{"compound": "MgZn3Se4", "space_group": "I-42m", "system": "Li on Mg's site", "method": "r2SCAN, against HSE06's band edges", "acceptor transition level relative to the valence band maximum [eV]": 0.40, "ionization energy of the deepest defect level, measured from the nearer band edge [eV]": 0.40}